hybrid DFT (HSE06) predicts that Be5Se2Te3 (space group I-4m2) has an electronic dielectric constant of 6.31, a refractive index of 2.51, a refractive index anisotropy (Δn) of 0.005, a reflectance R (hν < Eg) of 0.185 and an αe of 31.1 Å³ per formula unit. hybrid DFT (HSE06) gives CuNiO2 (space group C2/m) an electronic dielectric constant of 5.46, a refractive index of 2.34, a refractive index anisotropy (Δn) of 0.351, a reflectance R (hν < Eg) of 0.160 and an αe of 5.49 Å³ per formula unit. DFT (r2SCAN) gives GaO6Sr2Ta (space group I4/m) an electronic dielectric constant of 4.17, an ionic dielectric constant of 22.3, a refractive index of 2.04, a refractive index anisotropy (Δn) of 0.009, a reflectance R (hν < Eg) of 0.117 and an αe of 15.0 Å³ per formula unit. DFT (r2SCAN) predicts that PtSe (space group P4_2/m) has an electronic dielectric constant of 18.3, an ionic dielectric constant of 1.83, a refractive index of 4.28, a refractive index anisotropy (Δn) of 0.103, a reflectance R (hν < Eg) of 0.386 and an αe of 8.08 Å³ per formula unit.